Calculated properties

[HSE06] actinium magnesium silver phosphide (AcMgAgP2) in P3m1: calculated band gap = 1.37 eV
[r²SCAN] intermetallic SrRuZn3 in C2/m: unscreened plasma energy of free electrons = 1.83 eV, least unscreened plasma energy over polarisations = 1.44 eV, lowest plasmon = 12.54 eV, sunlight absorbed by an opaque piece = 47 %, daylight through a 10 nm film = 29 %, width of hyperbolic range = 0.00 eV
[PBEsol] intermetallic Zr3Mo2 in R-3m: density of states within about 0.2 eV of the Fermi level = 1.026 states/eV per atom, shear modulus (Hill average) = 50.13 GPa, Young's modulus (Hill average) = 134.1 GPa, elastic constant C11 = 204.3 GPa, elastic constant C12 = 118.5 GPa, elastic constant C13 = 89.88 GPa
[r²SCAN] Ni2IrPd in P4/mmm: width of hyperbolic range = 0.00 eV, mean interband ε2 from 800 to 2500 nm = 103
[the RPA on formation and cohesion (on r²SCAN's orbitals)] intermetallic CoIn2 in Fm-3m: cohesive energy by the RPA = 2.97 eV per atom
[r²SCAN] intermetallic ScHf2Pt9 in P4/mmm: wavelength (dip in reflectance) = 540 nm, reflectance (dip in reflectance) = 53 %
[Boltzmann equation in r²SCAN, with Tm's mass set to 88.9] thulium gallium oxide (TmGaO3) in P6_3cm, temperature: 300, grain: 20, mass of: Tm, mass: 88.9: share of the lattice thermal conductivity that is tunnelling between modes at 300 K by the Boltzmann equation in r2SCAN, with one element's mass changed = 5.31 %, share of the heat-carrying phonons' scattering that is by four-phonon collisions at 300 K by the Boltzmann equation in r2SCAN, with one element's mass changed = 3.1 %, free path beyond which half of the heat is carried at 300 K by the Boltzmann equation in r2SCAN, with one element's mass changed = 129.3 nm, lattice thermal conductivity along a at 300 K by the Boltzmann equation in r2SCAN, with one element's mass changed = 13.79 W/(m K), lattice thermal conductivity along b at 300 K by the Boltzmann equation in r2SCAN, with one element's mass changed = 13.79 W/(m K), lattice thermal conductivity along c at 300 K by the Boltzmann equation in r2SCAN, with one element's mass changed = 19.52 W/(m K)
[r²SCAN+rVV10] F-43m GaN(111)A/P6_3/mmc MoS2(0001) stack: work of separation = 0.605 J/m², shortest distance across = 1.59 Å, interface dipole = -0.0328 eV
[optB86b-vdW] Ca4BiSbTe in I212121: density = 4.85 g/cm³, energy above competing phases = 1 meV/atom
[r²SCAN] calcium scandium indium oxide (Ca2ScInO) in P4/mmm: field gradient Vzz (Ca) = -1.61 ×10²¹ V/m², field gradient's asymmetry (Ca) = 0.66, quadrupole coupling size (Ca) = 1.59 MHz, highest NQR line (Ca) = 0.325 MHz, field gradient Vzz (Sc) = -2.32 ×10²¹ V/m², field gradient's asymmetry (Sc) = 0.00
[r²SCAN] yttrium silicide (Y3Si5) in Fdd2: energy of formation = -0.72 eV/atom
[r²SCAN] EuSeO4 in Cmcm: energy of formation = -1.74 eV/atom
[r²SCAN] Hf(P2S6)2 in I4_1/a: shear modulus = 9.3 GPa, Young's modulus = 25.0 GPa, Poisson ratio = 0.35, density = 2.84 g/cm³, hydrostatic bulk modulus = 23.7 GPa, universal anisotropy index = 4.1
[r²SCAN+rVV10] Pm-3m RuAl(110)/R3m GeTe(11-20) stack (remark: this method failed a lab check: work of separation): work of separation = 2.57 J/m²
[r²SCAN+U and HSE06] CuNiP2O7 in C2 (remark: signs depend on the cell's orientation): piezoelectric stress coefficient (e14) = 1.38 C/m², piezoelectric stress coefficient (e16) = 0.27 C/m², piezoelectric stress coefficient (e21) = 0.26 C/m², piezoelectric stress coefficient (e22) = -0.14 C/m², piezoelectric stress coefficient (e23) = -0.04 C/m², piezoelectric stress coefficient (e25) = -0.10 C/m²
[r²SCAN] intermetallic Mg4NiRh3 in R-3m: bulk modulus = 121 GPa
[r²SCAN] intermetallic TbV4Fe8 in I4/mmm: elastic constant (C11) = 241 GPa, elastic constant (C12) = 63.3 GPa, elastic constant (C13) = 82.3 GPa, elastic constant (C33) = 276 GPa, elastic constant (C44) = 73.8 GPa, elastic constant (C66) = 43.8 GPa
[PBEsol+DMFT] intermetallic RhPtZnIn in Pmmm: largest lasting moment of a d shell in the paramagnet = 0.035 μB, largest instantaneous moment of a d shell = 1.102 μB, mass enhancement of the quasiparticles = 1.071
[r²SCAN] intermetallic Ca2FeRh2 in Immm: plasma frequency = 3.47 eV, rms Fermi velocity = 4.69 ×10⁵ m/s, resistivity times mean free path = 20.5 ×10⁻¹⁶ Ω m², lowest plasma frequency = 2.95 eV, highest plasma frequency = 3.73 eV, resistivity times mean free path along best axis = 16.9 ×10⁻¹⁶ Ω m²
[r²SCAN+rVV10] Pm-3m TmMg(100) on P63/mmc MoS2(0001) (remark: this method failed a lab check: work of separation): work of separation = 1.86 J/m²
[r²SCAN+rVV10 shifted to the HSE06 gap] cesium praseodymium samarium selenide (Cs2PrSmSe4) in P2/m (remark: 4f levels left out): calculated onset above band gap = 0.51 eV, onset of direct absorption at 10 per μm = 3.20 eV, direct absorption at 589 nm = 0.00 per μm, efficiency of an ideal solar cell 0.5 μm thick by direct absorption = 3.4 %
[r²SCAN+rVV10] strontium yttrium copper oxide (Sr2YCu3O7) in Pmmm: volume = 12.3 Å³/atom
[r²SCAN] Ca2AlNbO6 in R3: volume = 12.1 Å³/atom
[r²SCAN+rVV10] C14H12FeN2O6 in C2/c: energy above hull = 247 meV/atom, cohesive energy = 5.14 eV/atom, density = 1.81 g/cm³